According to r2SCAN+rVV10, 1L-GeH/1L-GaTe has an interlayer adhesion energy of 8.07 meV Å⁻², a vertical distance between the layers of 2.85 angstrom and an interfacial dipole of 0.0224 eV.
At the r2SCAN+rVV10 level, MgCl2 on WSeTe shows an interlayer adhesion energy of 11.8 meV Å⁻², a vertical distance between the layers of 3.69 angstrom and an interfacial dipole of -0.112 eV.
According to r2SCAN+rVV10, 1L-PtTe2/1L-HfSSe (remark: unreliable, as it has next to no gap) has an interlayer adhesion energy of 14.4 meV Å⁻², a vertical distance between the layers of 3.58 angstrom and an interfacial dipole of -0.263 eV.
At the r2SCAN+rVV10 level, 1L-GaSe/1L-MoSTe shows an interlayer adhesion energy of 14.7 meV Å⁻², a vertical distance between the layers of 3.75 angstrom and an interfacial dipole of 0.0479 eV.
At the r2SCAN+rVV10 level, 1L-HfSe2/1L-MoSSe shows an interlayer adhesion energy of 15.7 meV Å⁻², a vertical distance between the layers of 3.47 angstrom and an interfacial dipole of 0.0517 eV.
According to r2SCAN+rVV10, 1L-ZrSe2/1L-MoSTe (remark: unreliable, as it has next to no gap) has an interlayer adhesion energy of 16.5 meV Å⁻² and a vertical distance between the layers of 3.66 angstrom.
At the r2SCAN+rVV10 level, GeI2 on Mo0.75W0.25Se2 shows an interlayer adhesion energy of 13.1 meV Å⁻², a vertical distance between the layers of 3.66 angstrom and an interfacial dipole of -0.0556 eV.
At the r2SCAN+rVV10 level, 1L-In2Se3-oct/1L-GaTe shows an interlayer adhesion energy of 12.86 meV Å⁻², a vertical distance between the layers of 3.652 angstrom and an interfacial dipole of 0.401 eV.